DFT results

r²SCAN run on monoclinic MnPd8Cu2 in C2/m, No. 12 finished: C44 = 83.2 GPa, C55 = 36.2 GPa, C66 = 87.0 GPa, C15 = -20.0 GPa, C25 = 6.5 GPa, C35 = 15.4 GPa